DFT results

| Compound | Symmetry | Functional | Remark | Result |
|---|---|---|---|---|
| MnNi2 | I41/amd | r2SCAN | the magnetic order is undecided | net moment 4.88 μB/formula unit |
| PbLa4Ti4O15 | P-3c1, trigonal | PBEsol | - | net moment per formula unit 0.00 μB |
| NbTi2O6 | C222, orthorhombic | PBEsol | another spin order may be lower | net magnetic moment 0.84 μB per formula unit |
| FePt2Ni | P4/mmm, tetragonal | PBE | - | net magnetic moment 4.76 μB per formula unit |
| WMoSe4 | Pmma, orthorhombic | r2SCAN | - | total magnetic moment per formula unit 0.00 μB |
| NiAu2In6 | P-3m1, trigonal | r2SCAN | - | total magnetic moment per formula unit 0.00 μB |
| BaNH | R3m | r2SCAN | - | net moment per formula unit 0.00 μB |
| cubic SrZrO3 | Pm-3m | PBE0 | - | magnetic moment per formula unit 0.00 μB |
| YBiS3 | Pnma, orthorhombic | r2SCAN+rVV10 | - | total magnetic moment 0.00 μB per formula unit |
| Al5BO5 | R3, rhombohedral | r2SCAN | - | magnetic moment 0.00 μB per formula unit |
| Cu2Ru2O5 | Pmmn, orthorhombic | r2SCAN | - | magnetic moment 0.00 μB per formula unit |
| Zn2NBr | Pna21 | r2SCAN+rVV10 | - | net magnetic moment 0.00 μB/formula unit |